CaMg₃La₂Ni₄ (#21), in the CaMg₃La₂Pt₄ lattice | PBEsol+DMFT | electronic heat capacity coefficient γ: 18.20 mJ/(mol K²)
Ag2AuGeSe4 (I-4) | r²SCAN+rVV10 | energy above hull: 92 meV/atom | cohesive energy: 3.23 eV/atom | states at Fermi level: 0.76 per eV per atom | unenhanced Sommerfeld coefficient: 14.24 mJ/(mol K²) | density: 6.63 g/cm³ | formation energy with spin-orbit coupling: -0.101 eV/atom
Re₂C (#194) | r²SCAN | energy above hull: 0.0 meV/atom | cohesive energy: 7.65 eV/atom | states at Fermi level: 0.24 per eV per atom | unenhanced Sommerfeld coefficient: 1.68 mJ/(mol K²) | density: 18.48 g/cm³ | formation energy with spin-orbit coupling: -0.052 eV/atom
NiCuP₂ (#164) | PBEsol+DMFT | electronic heat capacity coefficient γ: 3.312 mJ/(mol K²)
Sr₂NiAsN (#123) | r²SCAN | energy above hull: 52 meV/atom | cohesive energy: 4.04 eV/atom | states at Fermi level: 0.34 per eV per atom | unenhanced Sommerfeld coefficient: 3.95 mJ/(mol K²) | density: 5.10 g/cm³
full-Heusler Ba₂AuSb | r²SCAN+rVV10 | vibrational entropy (50 K): 58.8 J/(mol K) | vibrational entropy (100 K): 116.4 J/(mol K) | vibrational entropy (200 K): 182.0 J/(mol K) | vibrational entropy (298 K): 221.2 J/(mol K) | vibrational entropy (600 K): 290.4 J/(mol K) | vibrational entropy (1000 K): 341.6 J/(mol K)
Nb₃Pd (010) (#65), 8.7 Å slab | PBEsol+DMFT | electronic heat capacity coefficient γ: 12.880 mJ/(mol K²)
La2Pd4GeP3 (P-4m2) | r²SCAN | energy above hull: 50 meV/atom | cohesive energy: 4.86 eV/atom | states at Fermi level: 0.37 per eV per atom | unenhanced Sommerfeld coefficient: 8.7 mJ/(mol K²) | density: 7.88 g/cm³